Simulation summary

compound; space group; theory; result
NiRh4ZnGa2; P4/mmm, no. 123; r2SCAN+SOC; "orbital moments (spins along c, Ni) 0.081 μB; orbital moments (spins along a, Ni) 0.088 μB"
Co4Ni4Rh; I4/mmm, no. 139; r2SCAN+SOC; "orbital moments (spins along c, Co) 0.076 μB; orbital moments (spins along c, Ni) 0.043 μB; orbital moments (spins along a, Co) 0.071 μB; orbital moments (spins along a, Ni) 0.045 μB"
HfFeGe; P4/nmm; r2SCAN+SOC; "orbital moments (spins along c, Fe) 0.060 μB; orbital moments (spins along c, Ge) 0.004 μB; orbital moments (spins along a, Fe) 0.090 μB"
Sc4CoNi2Cu; R-3m, no. 166; r2SCAN+SOC; "orbital moments (spins along c, Co) 0.042 μB; orbital moments (spins along c, Ni) 0.025 μB; orbital moments (spins along a, Co) 0.042 μB; orbital moments (spins along a, Ni) 0.025 μB"
ZrMnRu2; P4/mmm; r2SCAN+SOC; "orbital moments (spins along c, Zr) -0.003 μB; orbital moments (spins along a, Zr) -0.002 μB"
ScFe4In; F-43m, no. 216; r2SCAN+SOC; "orbital moments (spins along a, Sc) -0.006 μB; orbital moments (spins along a, Fe) 0.041 μB"
La2Mn2C3; C2/m, no. 12; r2SCAN+SOC; orbital moments (spins along [401], Mn) -0.001 μB
VMnCoGa; P-43m, no. 215; r2SCAN+SOC; orbital moments (spins along a, V) -0.007 μB